First-principles data

Calculations on Ca₂IrH₆ (space group No. 225) with PBEsol yield a M_tot of 0.00 μB per formula unit. With rMS-RPBEl, we obtain for Mn₂Co₃Ge (space group No. 164) a total magnetic moment of 9.0 μB per formula unit. Calculations on U₃TaSb₅ (space group No. 193) with r2SCAN+rVV10 (remark: the magnetic order is undecided) yield a magnetic moment per formula unit of 3.14 μB. Calculations on Na₂V₉O₁₉ (space group No. 12) with r2SCAN (remark: another spin order may be lower) yield a magnetic moment of 9.0 μB per formula unit. With r2SCAN, we obtain for Ba₂ZrMnO₆ (space group No. 225) (remark: not the ground state) a total magnetic moment of 3.0 μB per formula unit. Calculations on Zn5SeS4 (space group I-4m2) with r2SCAN yield a magnetic moment of 0.00 μB per formula unit. Calculations on PbSb₂Te₄ (space group No. 166) with r2SCAN+rVV10 yield a total spin moment of 0.00 μB/formula unit. Calculations on Sr₂ZrRuO₆ (space group No. 123) with LDA (remark: not the ground state) yield a total magnetic moment of 0.00 μB per formula unit. Calculations on BaSrCaFeSe₆ (space group No. 131) with PBEsol (remark: another spin order may be lower) yield a magnetic moment per formula unit of 2.62 μB. Calculations on MoMn₃AlAs₄ (space group No. 31) with r2SCAN+rVV10 yield a net magnetic moment of 10.86 μB per formula unit. With r2SCAN, we obtain for GdRh₂Si (space group No. 166) (remark: the magnetic order is undecided) a magnetic moment per formula unit of 7.2 μB. Calculations on K7NaSn2Ge6 (space group Pa-3) with r2SCAN yield a magnetic moment of 0.00 μB per formula unit. With HSE06, we obtain for BiAlTeO₆ (space group No. 33) a magnetic moment of 0.00 μB per formula unit. Calculations on RbEuS₂ (space group No. 166) with r2SCAN+rVV10 yield a net moment of 6.0 μB/formula unit. With LDA, we obtain for PrRh3C2 (space group P6/mmm) (remark: another spin order may be lower) a magnetic moment of 2.09 μB per formula unit. Calculations on tetragonal thallium monoselenide with r2SCAN+rVV10 yield a total magnetic moment per formula unit of 0.00 μB. Calculations on CoRh₃Pt₂ (space group No. 12) with r2SCAN yield a magnetic moment per formula unit of 0.00 μB. Calculations on L12 MnNi3 (space group Pm-3m) with MS2 yield a magnetic moment of 5.47 μB/formula unit. With HSE06, we obtain for RbCrVCl₆ (space group No. 163) (remark: another spin order may be lower) a M_tot of 6.00 μB per formula unit. With r2SCAN, we obtain for NiZnGa (space group No. 131) a net moment of 0.00 μB/formula unit. With r2SCAN+rVV10, we obtain for Sr₃SnSe₄ (space group No. 123) a magnetic moment of 0.00 μB/formula unit. With HSE12s, we obtain for Gd3ZrO (space group P-4m2) a total spin moment per formula unit of 0.00 μB. Calculations on Rb₂NiVF₆ (space group No. 225) with r2SCAN+U yield a total magnetic moment per formula unit of 5.0 μB. Calculations on Li₂BaTe₂ (space group No. 164) with HSEsol yield a net magnetic moment of 0.00 μB/formula unit.